r2SCAN predicts that SrAgTe2S4 (I-42m) has a Vzz(Ag) of 1.00 ×10²¹ V/m², a silver electric field gradient (EFG) asymmetry parameter of 0.00, a Vzz(Sr) of -2.43 ×10²¹ V/m², a strontium electric field gradient (EFG) asymmetry parameter of 0.00, a Sr quadrupolar coupling constant CQ (absolute value) of 17.9 MHz and a position of the highest-frequency peak in the strontium NQR spectrum of 2.99 MHz.
r2SCAN+rVV10 predicts that Co₃RhSe₈ (C2/m, No. 12) has a Vzz(Rh) of 0.91 ×10²¹ V/m² and a rhodium electric field gradient (EFG) asymmetry parameter of 0.51.
r2SCAN gives Y₄PtAsSe₂ (P2/m, No. 10) a Vzz(As) of -1.22 ×10²¹ V/m², an arsenic electric field gradient (EFG) asymmetry parameter of 0.91, an As quadrupolar coupling constant CQ (absolute value) of 9.19 MHz and a position of the highest-frequency peak in the arsenic NQR spectrum of 5.18 MHz.
r2SCAN+rVV10 predicts that Ni₅SiTe₂ (I4/mmm, No. 139) has a Vzz(Si) of -1.26 ×10²¹ V/m², a silicon electric field gradient (EFG) asymmetry parameter of 0.00, a Vzz(Te) of -9.17 ×10²¹ V/m² and a tellurium electric field gradient (EFG) asymmetry parameter of 0.00.
r2SCAN predicts that LaY₃Mg₄ (P4/mmm, No. 123) has a Vzz(Mg) of 0.35 ×10²¹ V/m², a magnesium electric field gradient (EFG) asymmetry parameter of 0.85, a Mg quadrupolar coupling constant CQ (absolute value) of 1.67 MHz and a position of the highest-frequency peak in the magnesium NQR spectrum of 0.454 MHz.
r2SCAN+rVV10 gives C₃₂H₂₈CaO₁₄PbS₄ (C2/m, No. 12) a Vzz(Ca) of -1.66 ×10²¹ V/m², a calcium electric field gradient (EFG) asymmetry parameter of 0.62, a Ca quadrupolar coupling constant CQ (absolute value) of 1.64 MHz, a position of the highest-frequency peak in the calcium NQR spectrum of 0.337 MHz, a Vzz(Pb) of 19.3 ×10²¹ V/m² and a lead electric field gradient (EFG) asymmetry parameter of 0.42.
r2SCAN gives MgTiPd₄Zn₂ (P4/mmm, No. 123) a Vzz(Mg) of 0.23 ×10²¹ V/m², a magnesium electric field gradient (EFG) asymmetry parameter of 0.00, a Mg quadrupolar coupling constant CQ (absolute value) of 1.09 MHz, a position of the highest-frequency peak in the magnesium NQR spectrum of 0.327 MHz, a Vzz(Ti) of 1.16 ×10²¹ V/m² and a titanium electric field gradient (EFG) asymmetry parameter of 0.00.
r2SCAN predicts that CaAu₂P₄ (Fddd, No. 70) has a Vzz(Ca) of -2.00 ×10²¹ V/m², a calcium electric field gradient (EFG) asymmetry parameter of 0.34, a Ca quadrupolar coupling constant CQ (absolute value) of 1.97 MHz, a position of the highest-frequency peak in the calcium NQR spectrum of 0.418 MHz, a Vzz(P) of -8.15 ×10²¹ V/m² and a phosphorus electric field gradient (EFG) asymmetry parameter of 0.69.
r2SCAN+rVV10 gives Ba₂BiUS₆ (C2/m, No. 12) a Vzz(Ba) of -6.28 ×10²¹ V/m², a barium electric field gradient (EFG) asymmetry parameter of 0.65, a Ba quadrupolar coupling constant CQ (absolute value) of 35.8 MHz, a position of the highest-frequency peak in the barium NQR spectrum of 19.1 MHz, a Vzz(Bi) of -2.25 ×10²¹ V/m² and a bismuth electric field gradient (EFG) asymmetry parameter of 0.59.
r2SCAN gives Nb₂MoMn (Pmma, No. 51) a Vzz(Mo) of -2.17 ×10²¹ V/m², a molybdenum electric field gradient (EFG) asymmetry parameter of 0.97, a Mo quadrupolar coupling constant CQ (absolute value) of 1.15 MHz, a position of the highest-frequency peak in the molybdenum NQR spectrum of 0.307 MHz, a Vzz(Mn) of -1.05 ×10²¹ V/m² and a manganese electric field gradient (EFG) asymmetry parameter of 0.08.
r2SCAN gives AgHgVO4 (C2) a Vzz(Ag) of -7.61 ×10²¹ V/m², a silver electric field gradient (EFG) asymmetry parameter of 0.42, a Vzz(V) of 2.54 ×10²¹ V/m², a vanadium electric field gradient (EFG) asymmetry parameter of 0.54, a V quadrupolar coupling constant CQ (absolute value) of 3.19 MHz and a position of the highest-frequency peak in the vanadium NQR spectrum of 0.663 MHz.
r2SCAN predicts that La₂Au₃Ge (Fmmm, No. 69) has a Vzz(Ge) of -2.59 ×10²¹ V/m², a Ge quadrupolar coupling constant CQ (absolute value) of 12.3 MHz and a position of the highest-frequency peak in the germanium NQR spectrum of 2.04 MHz.